formula	space group	method	remark	result
Li$_3$DyAs$_2$ (lithium dysprosium arsenide)	P$\bar{3}$m1	r²SCAN	-	cell volume (Z = 1) 104.2 Å³; volume per atom 17.36 Å³
Zr$_2$TaNb$_5$Se$_{12}$ (zirconium tantalum niobium selenide)	P1	GGA-PBEsol	-	unit cell volume 459.4 Å³; number of formula units Z 1; volume per atom 22.97 Å³
AuAgRh$_2$P$_4$O$_{16}$	C2/m	r²SCAN	-	cell volume V 572.4 Å³; number of atoms in the cell 48
Bi$_8$Te$_9$ (bismuth telluride)	R$\bar{3}$m	r²SCAN+rVV10	-	volume of the conventional unit cell (hexagonal axes, 51 atoms) 1782 Å³
Am$_2$AtBr$_3$	P6$_3$mc	r²SCAN+rVV10	-	unit cell volume (Z = 2) 445.9 Å³
Sr$_2$ZnN$_2$ (strontium zinc nitride)	I4/mmm	PET-OMat-S (machine-learned potential)	-	volume of the conventional unit cell 194.6 Å³; number of formula units Z 2
BaSm$_2$ZnO$_5$ (barium samarium zinc oxide)	Pnma	PBE+D3	-	cell volume 526.0 Å³; number of atoms in the cell 36
alpha-quartz SiO$_2$	-	GGA-PBE	-	volume of the conventional unit cell 120.6 Å³; number of atoms in the cell 9; volume per atom 13.40 Å³
Mn3PaO6	P1	r²SCAN	-	volume of the conventional unit cell 121.8 Å³; number of formula units Z 1
B4NAsSb2	Amm2	MACE-MPA-0 (machine-learned potential)	-	conventional cell volume (16 atoms) 226.8 Å³
Hf$_2$N (hafnium nitride)	Pnnm	MACE-MPA-0 (machine-learned potential)	-	cell volume 92.60 Å³; number of formula units Z 2
Ir$_3$WO$_8$ (iridium tungsten oxide)	Immm	TM	doubtful	unit cell volume 264.9 Å³; number of formula units Z 2
Ba2Ca13Pt6In3	C2/m	GGA-PBEsol	-	volume of the unit cell 2687 Å³; number of atoms in the cell 96
CaLa3Pt2Si2	P-1	PET-MAD-S 1.6 (machine-learned potential)	-	conventional cell volume (Z = 2) 405.2 Å³
Cs$_2$SiF$_6$	Fm$\bar{3}$m	GGA-PBEsol	-	volume of the unit cell (Z = 4) 690.8 Å³; volume per atom 19.19 Å³
ZnTl$_2$SnP$_4$ (zinc thallium tin phosphide)	I$\bar{4}$2m	MACE-MPA-0 (machine-learned potential)	-	conventional cell volume (16 atoms) 406.8 Å³